First-principles data

Q: What does GGA-PBEsol give for the lithium bismuth niobium oxide LiBi4Nb3O14 (C2/c, #15)?
A: The unit cell volume is 1182 Å³ and the number of atoms in the cell is 88.

Task: estimate the GGA-PBEsol result for Ca5Si2N6 (C2/m).
Answer: unit cell volume (52 atoms) 724.4 Å³

Q: What does HSEsol give for the hafnium silicide Hf2Si (I4/mcm, #140)?
A: The unit cell volume (12 atoms) is 219.2 Å³.

Q: What does GGA-PBEsol give for the hafnium titanium nitride HfTi2N2 (C2/m, #12)?
A: The unit cell volume is 120.8 Å³, the number of formula units Z is 2 and the volume per atom is 12.08 Å³.

Task: estimate the HSE06+D3 result for Cl2OSe (P21/m, #11) (remark: doubtful: two programs disagree under rev-vdW-DF2).
Answer: unit cell volume (Z = 2) 217.3 Å³

Q: What does r²SCAN+SOC give for GaIn3P3Sb (R3m, #160)?
A: The unit cell volume (hexagonal axes) is 635.0 Å³ and the number of atoms in the cell is 24.

Task: estimate the PET-OMat-S (machine-learned potential) result for the titanium niobium germanide TiNb2Ge2 (P4/mbm, #127).
Answer: unit cell volume 167.0 Å³ and number of atoms in the cell 10

Q: What does r²SCANh give for Ca7CuO48Pd8Te8 (P-1, #2)?
A: The unit cell volume is 905.0 Å³ and the number of atoms in the cell is 72.

Q: What does vdW-DF2 give for intermetallic NiCu3Al3 (R3m, #160)?
A: The unit cell volume (hexagonal axes) is 299.8 Å³ and the number of atoms in the cell is 21.

Q: What does r²SCAN+rVV10 give for Br2GeH3N (Cm, #8)?
A: The unit cell volume is 253.8 Å³ and the number of atoms in the cell is 14.

Task: estimate the GGA-PBEsol result for intermetallic LaNi4In (Cmmm, #65).
Answer: unit cell volume 185.8 Å³ and number of atoms in the cell 12

Task: estimate the r²SCAN result for GeHgLi2S2Te2 (Fmm2, #42).
Answer: unit cell volume 834.2 Å³ and number of atoms in the cell 32

Task: estimate the GGA-PBEsol result for Ge6S2Se3Te (C2/m, #12).
Answer: unit cell volume (Z = 2) 520.4 Å³

Q: What does r²SCAN give for the potassium bismuth nickel oxide KBiNiO3 (P21/m, #11)?
A: The unit cell volume (12 atoms) is 194.2 Å³ and the volume per atom is 16.18 Å³.

Task: estimate the r²SCAN result for intermetallic NbPdAl (P63/mmc, #194).
Answer: unit cell volume (6 atoms) 94.44 Å³

Task: estimate the PET-MAD-S 1.6+D3(BJ) (machine-learned potential) result for As2Bi4Se3 (P-3m1, #164).
Answer: unit cell volume 250.2 Å³ and number of formula units Z 1

Q: What does GGA-PBEsol give for intermetallic ScPdCu (I4mm, #107)?
A: The unit cell volume is 92.79 Å³ and the number of formula units Z is 2.

Task: estimate the GGA-PBEsol result for the magnesium copper aluminum selenide Mg2CuAlSe4 (I-42m, #121).
Answer: unit cell volume 377.8 Å³ and number of atoms in the cell 16

Q: What does SCAN+rVV10 give for intermetallic ZrNbAl4 (F-43m, #216)?
A: The unit cell volume (Z = 4) is 395.8 Å³.

Task: estimate the r²SCAN result for ZrTiGe2O8 (I-4).
Answer: unit cell volume 239.3 Å³ and number of formula units Z 2

Q: What does r²SCAN give for ZrVNb2 (Imm2)?
A: The unit cell volume (8 atoms) is 147.9 Å³.

Q: What does PET-MAD-S 1.6 (machine-learned potential) give for intermetallic La2Pt4Zn3Ag (C222, #21)?
A: The unit cell volume (Z = 2) is 394.9 Å³.

Q: What does PET-OMat-S (machine-learned potential) give for AuCu7In4 (P-3m1)?
A: The unit cell volume (Z = 1) is 189.6 Å³.

Task: estimate the r²SCAN result for the sodium calcium niobium fluoride Na2CaNbF8 (I-4m2, #119).
Answer: unit cell volume 294.7 Å³ and number of atoms in the cell 24

Task: estimate the r²SCAN result for Ta3BeB3 (Cmcm).
Answer: unit cell volume (28 atoms) 303.2 Å³ and volume per atom 10.83 Å³

Q: What does revPBE give for Al2AsP (P-4m2, #115)?
A: The unit cell volume is 90.19 Å³ and the number of formula units Z is 1.

Task: estimate the GGA-PBE result for Sr2TiBiO6 (P4/mmm).
Answer: unit cell volume (Z = 1) 146.0 Å³

Task: estimate the r²SCAN+U result for FeO3Sb (Pnma, #62).
Answer: unit cell volume 235.6 Å³ and number of formula units Z 4

Q: What does GGA-PBEsol give for the lanthanum selenide LaSe2 (P21/c, #14)?
A: The unit cell volume (12 atoms) is 300.5 Å³.

Q: What does LDA give for Ge3N8SiSn2 (C2, #5)?
A: The unit cell volume is 333.2 Å³ and the number of formula units Z is 2.

Q: What does r²SCAN+rVV10 give for BrSbSi3 (P3m1, #156)?
A: The unit cell volume (5 atoms) is 131.5 Å³ and the volume per atom is 26.30 Å³.

Q: What does WC give for Cd7SSeTe5 (Cm, #8)?
A: The unit cell volume (28 atoms) is 878.1 Å³.